## orthorhombic MgSn2O3 (space group No. 25)
HSE06+D3 results
unit-cell volume: 208.8 Å³
number of atoms in the cell: 12
volume per atom: 17.40 Å³

## tetragonal AgZnAsO4 (space group No. 82)
SevenNet-0 (machine-learned potential) results
unit-cell volume: 218.2 Å³
number of formula units Z: 2

## monoclinic Tl2CoCl4 (space group No. 11)
r2SCAN+U+rVV10 results
unit-cell volume (Z = 2): 388.9 Å³
volume per atom: 27.78 Å³

## monoclinic ZnCd3As4O14 (space group No. 5)
MACE-MPA-0 (machine-learned potential) results
unit-cell volume: 612.9 Å³
number of formula units Z: 2
volume per atom: 13.93 Å³

## tetragonal Pt3In (space group No. 139)
PET-OMat-S (machine-learned potential) results
unit-cell volume (8 atoms): 133.7 Å³
volume per atom: 16.71 Å³

## C3O3N3Cl3 (space group Pbcn)
r2SCAN+D4 results
unit-cell volume: 760.8 Å³
number of atoms in the cell: 48
volume per atom: 15.85 Å³

## Au2NiFeF7 (space group Imma)
PBE+U results
unit-cell volume (Z = 4): 616.9 Å³

## rhombohedral Eu3HgSTe3 (space group No. 160)
CHGNet 0.3.0 (machine-learned potential) results
unit-cell volume (hexagonal axes): 751.1 Å³
number of formula units Z: 3

## cubic La2ZnSi (space group No. 225)
r2SCAN+D3(BJ) results
unit-cell volume: 403.4 Å³
number of atoms in the cell: 16

## rhombohedral CsRb2Ni3F9 (space group No. 166)
PBE+U results
unit-cell volume (hexagonal axes, 45 atoms): 719.1 Å³

## Ta2V3Nb (space group R-3m)
OFR2 results
unit-cell volume (hexagonal axes): 280.6 Å³
number of formula units Z: 3

## cubic Al4SbAs3 (space group No. 215)
PBE results
remark: doubtful
unit-cell volume: 201.0 Å³
number of formula units Z: 1

## orthorhombic LiCuAg3Zn4 (space group No. 44)
HSE06 results
unit-cell volume (Z = 2): 274.4 Å³

## orthorhombic IrNiSi2 (space group No. 26)
PET-OMat-S (machine-learned potential) results
unit-cell volume (8 atoms): 106.5 Å³
volume per atom: 13.32 Å³

## tetragonal RbLiWO4 (space group No. 82)
HSE06 results
unit-cell volume: 269.2 Å³
number of atoms in the cell: 14
volume per atom: 19.23 Å³

## orthorhombic K4Sb3 (space group No. 63)
PBE results
unit-cell volume: 1159 Å³
number of atoms in the cell: 28